Calculated properties

- monoclinic Sr4SbBr5 (C2/m, #12): PET-OMat-S (machine-learned potential) unit cell volume (Z = 2) 804.7 Å³, volume per atom 40.23 Å³
- tetragonal Zr2CoRh (P4/mmm, #123): GAM unit cell volume (Z = 1) 69.74 Å³
- orthorhombic BaF2 (Pnma): SevenNet-0 (machine-learned potential) unit cell volume 226.6 Å³, number of atoms in the cell 12
- hexagonal ScZnAsS (P6_3mc, #186): r2SCAN unit cell volume (Z = 2) 164.3 Å³